First-principles data

crystal & functional & spin polarisation of the current, negative for the minority spin [%] & lowest plasma frequency of any direction [eV] & highest plasma frequency of any direction [eV] & resistivity times mean free path [10⁻¹⁶ Ω m²] & resistivity times mean free path, along the best axis [10⁻¹⁶ Ω m²] & resistivity times mean free path, along the worst axis [10⁻¹⁶ Ω m²] \\
\hline
Ti$_{6}$Ni$_{16}$Si$_{7}$ G-phase & DFT-r2SCAN & 0.00 & 1.87 & 1.87 & 26.0 & 26.0 & 26.0 \\